Calculated properties

tialite (aluminum titanate) by DFT-LDA -> volume of the unit cell 316.0 Å³, number of formula units Z 4, volume per atom 9.875 Å³